First-principles data

Ga5P2AsSb2 (I-4m2, #119) | DFT (r2SCAN) | unit-cell volume 479.4 Å³ | number of atoms in the cell 20
ScW (P4/nmm, #129) | DFT (r2SCAN) | unit-cell volume 650.2 Å³ | number of atoms in the cell 32
Ga2GeO5 (Pnnm) | DFT (r2SCAN) | unit-cell volume (Z = 4) 393.0 Å³
Sr6CaH12 (R-3, #148) | DFT (r2SCAN) | unit-cell volume (hexagonal axes, Z = 3) 1025 Å³
LaYInAl (F-43m, #216) | SCAN+rVV10 | unit-cell volume (16 atoms) 430.2 Å³ | volume per atom 26.89 Å³
GaB2P3 (P3m1, #156) | DFT (LDA) | unit-cell volume 83.40 Å³ | number of atoms in the cell 6 | volume per atom 13.90 Å³
V2Os3Si2 (R3m) | DFT (r2SCAN) | unit-cell volume (hexagonal axes) 297.6 Å³ | number of formula units Z 3
Ba2FeSbO6 (Fm-3m, #225) | r2SCAN+U | unit-cell volume 533.6 Å³ | number of formula units Z 4
LaFBr2 (P63/mmc, #194) | HSE06+D3 | unit-cell volume (Z = 2) 218.9 Å³
TiNb2WN4 (P3m1, #156) | SCAN+rVV10 | unit-cell volume 82.52 Å³ | number of formula units Z 1
B2AsSb (R3m, #160) | DFT-PBE | unit-cell volume (hexagonal axes) 198.0 Å³ | number of atoms in the cell 12
InAlN2 (P3m1) | MACE-MPA-0 (machine-learned potential) | unit-cell volume 158.8 Å³ | number of atoms in the cell 12
Hg7Cd8TcTe8S8 (P1, #1) | r2SCAN+rVV10 | unit-cell volume 945.9 Å³ | number of atoms in the cell 32
C49-TiSi2 | hybrid DFT (HSE06) | unit-cell volume (12 atoms) 168.0 Å³
HfSi (Cmcm, #63) | PET-OMAD-S (machine-learned potential) | unit-cell volume (Z = 4) 133.7 Å³
tetragonal WSi2 | AM05 | unit-cell volume 79.56 Å³ | number of formula units Z 2
Y24Cu7TiO48 (P1) | r2SCAN+U | unit-cell volume (80 atoms) 1034 Å³ | volume per atom 12.92 Å³
V2MnSi (Fm-3m) | MACE-MPA-0 (machine-learned potential) | unit-cell volume 191.8 Å³ | number of formula units Z 4
CrRuO5 (C2/c, #15) | r2SCAN+rVV10 | unit-cell volume 346.6 Å³ | number of atoms in the cell 28
RbKSn4 (Cm) | DFT (r2SCAN) | unit-cell volume 424.6 Å³ | number of formula units Z 2
Hf2OsSi2 (P4/mbm, #127) | DFT (r2SCAN) | unit-cell volume (Z = 2) 161.9 Å³
LiCu2As2 (I4/mmm) | r2SCAN+rVV10 | unit-cell volume 162.8 Å³ | number of formula units Z 2
HfV2N3 (P-3m1, #164) | DFT-PBEsol | unit-cell volume 56.68 Å³ | number of formula units Z 1 | volume per atom 9.447 Å³
SnSi3O8 (Immm, #71) | DFT (r2SCAN) | unit-cell volume 212.5 Å³ | number of formula units Z 2
Ti5WPd4 (P4/mmm, #123) | DFT (r2SCAN) | unit-cell volume (Z = 1) 158.1 Å³ | volume per atom 15.81 Å³
RbInP2S6 (P312, #149) | hybrid DFT (HSE06) | unit-cell volume (Z = 1) 285.6 Å³
VCrRh10 (Imm2, #44) | DFT-PBEsol | unit-cell volume (24 atoms) 317.7 Å³
Ti5Mo4Al (P4/mmm, #123) | MACE-MPA-0 (machine-learned potential) | unit-cell volume 160.4 Å³ | number of atoms in the cell 10 | volume per atom 16.04 Å³
ZnHfO2F2 (Cm, #8) | DFT-PBE | unit-cell volume (12 atoms) 136.1 Å³
hexagonal diamond Si | r2SCAN+rVV10 | unit-cell volume 80.08 Å³ | number of atoms in the cell 4 | volume per atom 20.02 Å³
carlfriesite (CaTe3O8) | r2SCAN+rVV10 | unit-cell volume 632.2 Å³ | number of atoms in the cell 48
BaAg2GaSn (Imm2) | PET-OMat-S (machine-learned potential) | unit-cell volume (10 atoms) 260.4 Å³